Crystal	Symmetry	Case	Method	Average isomer shift relative to InSb [mm/s]
barium rhodium indium antimonide (Ba$_{2}$Rh$_{4}$InSb$_{3}$)	P$\bar{4}$m2	Sb-121 Moessbauer spectrometry	DFT-r2SCAN	1.39
Ba$_{6}$Sb$_{3}$IBr$_{2}$	C2/m	Sb-121 Moessbauer spectrometry	r²SCAN+rVV10	1.16
francium antimonide (FrSb$_{2}$)	C2/m	Sb-121 Moessbauer spectrometry	r²SCAN+rVV10	-1.16
PdPtSb6	C2/m	121Sb Mössbauer spectrum	r²SCAN+rVV10	-1.54